Rb2PtCl5 in P4/mmm by HSEsol => net magnetic moment μ 0.1 μB per atom
Rb<sub>3</sub>Au<sub>3</sub>Sb<sub>2</sub> in R-3m, No. 166 by GGA-PBE => net magnetic moment μ 0.0 μB per atom